[PET-OMAD-S (machine-learned potential)] NbVN2 (space group P-6m2): entropy S at T = 298.15 K = 54.24 J/(mol K)
[PET-OMAD-S (machine-learned potential)] NaTiS2 (space group R-3m): entropy S at T = 298.15 K = 111.56 J/(mol K)